Computed values

Q: What does revPBE give for AuIn₂Sn₂ (space group C2/m)?
A: The near-Fermi-level density of states (DOS, window half-width ≈ 0.2 eV) is 0.437 states/eV per atom.

Task: estimate the r²SCAN result for Ti₃Ni₃Si₂B (space group P-62m).
Answer: calculated energy gap 0.0 eV